Simulation summary

With PBEsol, we obtain for LiInS2 [P3m1] a unit cell volume (Z = 1) of 80.53 Å³.

With rev-vdW-DF2, we obtain for SnPt₂S₆ [C2/m] a unit cell volume (Z = 2) of 371.1 Å³.

With PBE, we obtain for HfW3S4O4 [Cmmm] a unit cell volume of 365.5 Å³ and a number of formula units Z of 2.

With r2SCAN, we obtain for Mo4Al3 [I4/mmm] a conventional cell volume (14 atoms) of 214.2 Å³.

Calculations on RbZn₄As₃ [P4/mmm] with PBEsol yield a volume of the conventional unit cell of 174.1 Å³, a number of formula units Z of 1 and a volume per atom of 21.77 Å³.

With PET-OMat-S (machine-learned potential), we obtain for B₂S₂Te [I4₁md] a volume of the unit cell of 341.2 Å³ and a number of formula units Z of 4.

With PBEsol, we obtain for Pb₂HfTiO₆ [Fm3̄m] a cell volume V of 518.0 Å³, a number of formula units Z of 4 and a volume per atom of 12.95 Å³.

Calculations on cubic CsEuCl₃ with r2SCAN+rVV10 yield a cell volume of 173.8 Å³ and a number of atoms in the cell of 5.